Simulation summary

Compound	Space group	Functional	Bulk modulus [GPa]	lab value
Al1 Ba2 Ge1 P1	P21/m	SG4	23	-
Ba1 S2 Se2 Ta2	Pmm2	r2SCAN+rVV10	78	-
ordered Sb2Te2.5Se0.5	Cm	r2SCAN+rVV10	31	-
WZrSTe3	P3m1	rev-vdW-DF2	35	-
La3Sn4Bi	I4/mcm	r2SCAN	55	-
Eu2Mg3H10	C2/m	r2SCAN	46	-
C18H32Cl2N2O4	P-1	r2SCAN+rVV10	13	-
Ag2 Fe2 O5 S2 Sr3	I4/mmm	r2SCAN	97	-
Fe2 Pd8 Sn1	C2/m	r2SCAN	170	-
C1 Sn1 Ti1 Zr1	P-3m1	r2SCAN	139	-
MgZrPd2Bi2	I-42d	r2SCAN	94	-
Ba3 Na1 O6 Pd1	R-3c	r2SCAN	91	-
As2 Ce1 Co1	P4/nmm	PET-OMat-S (machine-learned potential)	86	-
NaLa2RuO6	P21/c	r2SCAN	116	-
antimony(III) oxyfluoride (SbOF)	P212121	r2SCAN+D4	18	-
Nb3 O24 P6 Sb1	R3	r2SCAN	54	-
Ca5 In2 Sb6	Pbam	r2SCAN+rVV10	41	bulk modulus 38.2 GPa (speed of sound)
Al1 C3 N1 Si3	P3m1	r2SCAN	222	-
powellite (calcium molybdate)	-	vdW-DF3-opt2	83	bulk modulus 81.5 GPa (single crystal, 298 K, Reuss value from single-crystal elastic constants)
Au8 Tl1 Zn2	C2/m	PBEsol	133	-
WCrCoIr	Pmmm	r2SCAN	223	-
Cr1 O5 P1	Cc	r2SCAN+U	57	-
Ag1 B1 O4 Zn2	I-42m	r2SCAN	165	-
ordered Ba0.8Sr0.2SnO3	P4/mmm	r2SCAN	160	-
Ba1 Bi1 Cd1 F1	P4/nmm	vdW-DF-C09	44	-
Cu1 Ir1 O2	R-3m	r2SCAN	197	-
Ag1 Al1 Mg1 Pd1	F-43m	r2SCAN	114	-
Ba2 Cu1 Li1	P4/mmm	PET-MAD-S 1.6 (machine-learned potential)	16	-
B1 cerium monosulfide	-	BLYP	62	bulk modulus 82 GPa (static compression)
Ca3 Cu6 Si2	Im-3m	r2SCAN	81	-
Bi1 Rh1 S1	P213	r2SCAN	119	-
P1 Rb1 Zn1	P63/mmc	PBEsol	40	-